[DFT-r2SCAN] Ti4GaGeN2 (space group P-6m2): unit cell volume (8 atoms) = 102.5 Å³
[DFT-PBEsol] Hf2WMoSi8 (space group Cmm2): volume of the conventional unit cell (24 atoms) = 349.1 Å³